First-principles data

Task: estimate the r²SCANh result for Ir5Ta9O30 in C2, no. 5.
Answer: cell volume (Z = 2) 999.7 Å³ and volume per atom 11.36 Å³

Q: What does PET-OMat-S (machine-learned potential) give for TiV2NbO8 in C2/m, no. 12?
A: The volume of the unit cell is 266.0 Å³, the number of formula units Z is 2 and the volume per atom is 11.08 Å³.

Task: estimate the PBEsol result for Ru5CuAl6 in Cmmm, no. 65.
Answer: unit-cell volume 316.3 Å³, number of atoms in the cell 24 and volume per atom 13.18 Å³

Task: estimate the r²SCAN+U result for CuZn11Mo12O48 in P1, no. 1.
Answer: unit cell volume (Z = 1) 1035 Å³

Q: What does MACE-MPA-0 (machine-learned potential) give for Sr2SnO2S2 in C2/m, no. 12?
A: The volume of the unit cell (14 atoms) is 281.8 Å³.

Task: estimate the WC result for NiAs-type barium oxide in P6_3/mmc, no. 194.
Answer: volume of the conventional unit cell 80.95 Å³ and number of formula units Z 2

Q: What does vdW-DF2 give for Sc5PdAl4 in P4/mmm, no. 123?
A: The unit-cell volume is 197.2 Å³ and the number of formula units Z is 1.

Task: estimate the PET-OMat-S (machine-learned potential) result for La2Ru2SnSi in P4mm, no. 99.
Answer: cell volume V 141.7 Å³ and number of atoms in the cell 6

Task: estimate the r²SCAN-L result for TaAuAl in I4mm, no. 107.
Answer: volume of the unit cell 99.75 Å³ and number of atoms in the cell 6

Task: estimate the r2SCAN result for B1 aluminum nitride.
Answer: volume of the unit cell 65.65 Å³ and number of atoms in the cell 8

Task: estimate the r²SCAN+rVV10 result for As3O2S3 in I4/mmm, no. 139.
Answer: unit-cell volume 511.4 Å³ and number of formula units Z 4

Task: estimate the HSE06 result for Ti6CN5 in R32, no. 155 (remark: doubtful).
Answer: unit cell volume (hexagonal axes, 36 atoms) 353.4 Å³

Q: What does r2SCAN give for HfZrN2 in Pmmn, no. 59?
A: The volume of the unit cell is 94.70 Å³ and the number of atoms in the cell is 8.

Q: What does PBEsol give for Ti2TaNbRu4 in P4/mmm, no. 123?
A: The unit cell volume is 118.6 Å³ and the number of atoms in the cell is 8.

Q: What does r2SCAN give for gallium(III) telluride in Imm2, no. 44?
A: The cell volume V is 323.3 Å³ and the number of formula units Z is 2.

Task: estimate the PBEsol result for lanthanum scandate in P3m1, no. 156.
Answer: unit cell volume 67.86 Å³ and number of atoms in the cell 5

Q: What does r2SCAN give for NiGe in P213?
A: The cell volume V (Z = 4) is 101.9 Å³.

Q: What does r²SCANh give for bismuth oxide in C2/c, no. 15?
A: The cell volume (20 atoms) is 339.6 Å³ and the volume per atom is 16.98 Å³.

Q: What does r2SCAN give for Ba2MgTe2Cl2 in I4/mmm, no. 139?
A: The volume of the unit cell is 509.3 Å³, the number of atoms in the cell is 14 and the volume per atom is 36.38 Å³.

Q: What does HSE06 give for HfTaW2Si2 in Fmm2, no. 42?
A: The cell volume V (Z = 4) is 374.2 Å³ and the volume per atom is 15.59 Å³.

Q: What does r2SCAN give for Au5Ag4 in I4/mmm, no. 139?
A: The volume of the unit cell (18 atoms) is 313.0 Å³.

Q: What does r²SCAN+D3(BJ) give for SnSSe in Pccm, no. 49?
A: The unit-cell volume is 373.7 Å³ and the number of atoms in the cell is 12.

Task: estimate the SCAN+rVV10 result for hafnium pentatelluride in Cmcm, no. 63.
Answer: volume of the conventional unit cell (24 atoms) 796.1 Å³ and volume per atom 33.17 Å³

Task: estimate the AM05 result for T′-lanthanum cuprate.
Answer: cell volume 197.8 Å³ and number of formula units Z 2

Task: estimate the vdW-DF2 result for PdCuSn2 in Fm-3m, no. 225.
Answer: unit cell volume 350.8 Å³ and number of formula units Z 4

Task: estimate the r2SCAN result for wurtzite InSb in P63mc.
Answer: volume of the conventional unit cell (Z = 2) 140.8 Å³ and volume per atom 35.21 Å³

Q: What does PBE give for Ga2SbP in P-4m2?
A: The volume of the conventional unit cell (4 atoms) is 101.5 Å³ and the volume per atom is 25.38 Å³.

Task: estimate the PET-MAD-S 1.6 (machine-learned potential) result for body-centered cubic magnesium.
Answer: unit cell volume (2 atoms) 45.02 Å³ and volume per atom 22.51 Å³

Q: What does PBEsol give for RbAsTe2 in P4/mbm?
A: The cell volume V (8 atoms) is 271.4 Å³ and the volume per atom is 33.92 Å³.

Q: What does PET-OMat-S (machine-learned potential) give for B6NP2As3 in P3m1, no. 156?
A: The unit cell volume is 143.8 Å³, the number of atoms in the cell is 12 and the volume per atom is 11.98 Å³.

Q: What does PBEsol+D3 give for bcc gold?
A: The volume of the unit cell (2 atoms) is 33.98 Å³ and the volume per atom is 16.99 Å³.

Task: estimate the r²SCAN+rVV10 result for Hf2Au in I4/mmm, no. 139.
Answer: cell volume (6 atoms) 120.3 Å³